Q: What does MACE-MPA-0 (machine-learned potential) give for beryllium mercury zinc telluride (Be3HgZn2Te6) in Cm?
A: The unit-cell volume (Z = 2) is 655.8 Å³ and the volume per atom is 27.33 Å³.

Task: estimate the MACE-MPA-0 (machine-learned potential) result for CoPd2Ni5Si8 in Pm.
Answer: unit-cell volume (Z = 1) 202.9 Å³ and volume per atom 12.68 Å³